a-Si0.78Al0.22O0.582N0.872 was studied in r2SCAN (remark: a learned potential made the glass), where its εs equals 7.721.